Simulation summary

* rhombohedral TmTlSe2 [R-3m, rhombohedral], at 300 K: r2SCAN+rVV10 100 × F_cubic/F_harmonic at classical thermal displacements 21, percentage of the inverse lifetime of heat-carrying phonons due to four-phonon collisions 21, Wigner coherence term as a percentage of total κ_L 4
* Mo2SeS3 [P3m1], at 600 K: r2SCAN+rVV10 100 × F_cubic/F_harmonic at classical thermal displacements 17, percentage of the inverse lifetime of heat-carrying phonons due to four-phonon collisions 5, Wigner coherence term as a percentage of total κ_L 0.00
* orthorhombic AlPd2 [Pnma, orthorhombic], at 600 K: r2SCAN 100 × F_cubic/F_harmonic at classical thermal displacements 27, percentage of the inverse lifetime of heat-carrying phonons due to four-phonon collisions 16, Wigner coherence term as a percentage of total κ_L 15
* triclinic ZnFeC2O6 [P-1, triclinic], at 300 K: r2SCAN+U 100 × F_cubic/F_harmonic at classical thermal displacements 12, percentage of the inverse lifetime of heat-carrying phonons due to four-phonon collisions 7, Wigner coherence term as a percentage of total κ_L 7